With OFR2, we obtain for hexagonal NiRu5 in P-6m2 a volume of the conventional unit cell (Z = 1) of 78.04 Å³. Calculations on AgAlP2Se6 in P-31c with r²SCAN+rVV10 yield a unit-cell volume of 469.6 Å³ and a number of atoms in the cell of 20. With r2SCAN, we obtain for Na3YBr6 in P21/c a unit cell volume (20 atoms) of 592.2 Å³. With r2SCAN, we obtain for tetragonal HfBa2O4 in I4/mmm a cell volume V of 234.1 Å³ and a number of formula units Z of 2. Calculations on trigonal Te in P3121 with AM05 yield a unit cell volume (3 atoms) of 97.65 Å³ and a volume per atom of 32.55 Å³. Calculations on HgGaAlTe2Se2 in C2 with r²SCAN+rVV10 yield a unit-cell volume (Z = 2) of 403.2 Å³ and a volume per atom of 28.80 Å³. With r2SCAN, we obtain for monoclinic Mg2BN2Cl in C2/c a unit-cell volume (24 atoms) of 357.6 Å³ and a volume per atom of 14.90 Å³. With HSE06, we obtain for hexagonal Co6SiGe2 in P-62m (remark: doubtful) a unit cell volume (Z = 1) of 113.9 Å³.